{"formula": "Bi5 Mn1 Nd3", "sg": "P63/mcm", "xc": "r²SCAN+rVV10", "Mn local moment (4f moments not included) [μ_B]": 4.16}
{"formula": "ordered Zn2Al0.5Ga1.5O5", "sg": "Fmm2", "xc": "MACE-MPA-0 (machine-learned potential)", "remark": "without LO-TO splitting", "highest optical phonon frequency at Γ [cm-1]": 745}